[TASK] HgGeSe (#31), (110) surface plane, film thickness 16.6 Å: CBM depth below vacuum = 3.99 eV
[LAK] NiO2 (nickel oxide) (#166), 2D slab, 3 monolayers: CBM depth below vacuum = 7.06 eV
[PBEsol] Sr2SeBr2, 2D slab: CBM depth below vacuum = 3.32 eV
[r2SCAN] Mg6ZrO8 (magnesium zirconium oxide) (#225), (100) surface plane, Mg2ZrO4-terminated, with O beneath, from the bulk band edges: CBM depth below vacuum = -0.05 eV
[r2SCAN] SrIrO4 (C2/c), (001) surface, 10.2 Å film: CBM depth below vacuum = 5.27 eV
[HSE06] C28H24CoN4O10 (#2), (101) surface plane, H-terminated, with H2O (out of H3O), H2O (out of H2ON), CON (out of C2ON), C, CH (out of CH2O) and C beneath, from the bulk band edges: CBM depth below vacuum = 3.69 eV
[HSE06] BaSiN2 (#64), (041) surface plane, Ba-terminated, with N and SiN beneath, from the bulk band edges: CBM depth below vacuum = -1.29 eV
[HSE06] InGa4P4As (Cm), (010) surface, 7.9 Å film: CBM depth below vacuum = 3.84 eV
[r2SCAN] Ca2InRhO6 (calcium indium rhodium oxide) (#14), (001) surface plane, O-terminated, with O, InRh, O, O and O beneath, from the bulk band edges: CBM depth below vacuum = 5.48 eV
[HSE06] SrSiO3 (P-1), (001) surface, ending in 2 O over O, from the bulk band edges: CBM depth below vacuum = 0.57 eV
[HSE06] MgTe (magnesium telluride) (#136), (001) surface plane, MgTe-terminated, with MgTe beneath, from the bulk band edges: CBM depth below vacuum = 2.76 eV
[r2SCAN] HfZrO4 (hafnium zirconium oxide) (#88), (114) surface plane, terminated by 4 O, with HfZr beneath, from the bulk band edges: CBM depth below vacuum = 3.40 eV
[r2SCAN] aragonite (CaCO3), (001) surface plane, film thickness 11.9 Å: CBM depth below vacuum = 0.45 eV
[HSE06] NaLuS2 (R-3m), (0001) surface, ending in half a plane of Na over S, from the bulk band edges: CBM depth below vacuum = 0.22 eV
[HSE06] CaLaAl3O7 (calcium lanthanum aluminum oxide) (#35), (100) surface plane, terminated by a half layer of O, with La2Al2O4 beneath, from the bulk band edges: CBM depth below vacuum = 1.20 eV
[HSE06] LaInTeO6 (#149), (10-10) surface plane, La-terminated, with 2 O beneath, from the bulk band edges: CBM depth below vacuum = 1.37 eV
[HSE06] Cu2In2Te3S (#5), (110) surface plane, Te-terminated, with In beneath, from the bulk band edges: CBM depth below vacuum = 4.26 eV
[HSE06] Cd2Zn3Se2Te3 (Cm), (010) surface, 6.4 Å film: CBM depth below vacuum = 3.44 eV
[r2SCAN] ScIn(AsO4)2 (#119), (101) surface plane, Sc-terminated, with 2 O beneath, from the bulk band edges: CBM depth below vacuum = 3.38 eV
[HSE06] LaAuSe2 (lanthanum gold selenide) (#57), (100) surface plane, terminated by a half layer of Au, with Se beneath, from the bulk band edges: CBM depth below vacuum = 3.83 eV
[HSE06] CrN2 (chromium nitride) (#194), (10-10) surface plane, Cr-terminated, with 4 N beneath, from the bulk band edges: CBM depth below vacuum = 3.53 eV
[HSE06] Sr3IrO6 (strontium iridium oxide) (#148), (11-20) surface plane, terminated by O (out of SrO2), with 2 Sr beneath, from the bulk band edges: CBM depth below vacuum = 2.50 eV
[r2SCAN+rVV10] wurtzite CdSe (P63mc), (11-20) surface, ending in CdSe over CdSe, from the bulk band edges: CBM depth below vacuum = 4.86 eV [expt.: CdSe (hexagonal, P63mc): surface electron affinity 4.95 eV]
[HSE06] Sm2SCl4 (#15), (100) surface plane, Cl-terminated, with Sm beneath, from the bulk band edges (remark: 4f levels left out): CBM depth below vacuum = 3.71 eV
[r2SCAN] Ba3V2O3S4 (#173), (10-11) surface plane, S-terminated, with BaS beneath, from the bulk band edges: CBM depth below vacuum = 3.60 eV
[HSE06] La3BeVS7 (P63), (10-10) surface, ending in La over S, S and BeS, from the bulk band edges: CBM depth below vacuum = 1.81 eV
[r2SCAN] LaY7O12 (lanthanum yttrium oxide) (#15), (011) surface plane, terminated by 3 O, with 6 O beneath, from the bulk band edges: CBM depth below vacuum = 1.36 eV
[r2SCAN+rVV10] Cu2CdSnTe3S (Cm), (110) surface, ending in half a plane of Cd over Te, from the bulk band edges: CBM depth below vacuum = 4.61 eV
[r2SCAN+D3(BJ)] intermetallic Cs2PdBi2 (#63), (010) surface plane, film thickness 15.1 Å: CBM depth below vacuum = 1.66 eV
[LDA] GaAl2As3 (Cmc21), (100) surface, 12.0 Å film: CBM depth below vacuum = 4.19 eV
[r2SCAN] Hf2Ru3Sb2 (R3m), (01-15) surface, ending in Sb over Ru and Hf, from the bulk band edges: CBM depth below vacuum = 3.37 eV
[r2SCAN] M'-type YTaO4, (11-1) surface plane, O-terminated, with 2 O beneath, from the bulk band edges: CBM depth below vacuum = 2.92 eV